According to HSEsol, NaMgSb in P4/nmm, #129 has a volume of the unit cell of 162.1 Å³, a number of formula units Z of 2 and a volume per atom of 27.01 Å³.

According to HISS, SnGeSi in P-3m1 has a unit cell volume of 150.9 Å³ and a number of formula units Z of 2.

At the PET-OMAD-S (machine-learned potential) level, Sc5Sb3S in P63/mcm shows a cell volume V of 370.5 Å³, a number of atoms in the cell of 18 and a volume per atom of 20.58 Å³.

At the DFT-PBEsol level, Tb$_2$MgGe$_2$ in P4/mbm, #127 shows a unit cell volume (Z = 2) of 218.5 Å³.